DFT results

## Na3Ag2Te2I in R-3m
r2SCAN+rVV10 results
volume of the unit cell (hexagonal axes): 666.5 Å³
number of formula units Z: 3

## B2 MgY in Pm-3m
PBEsol results
unit-cell volume: 53.07 Å³
number of atoms in the cell: 2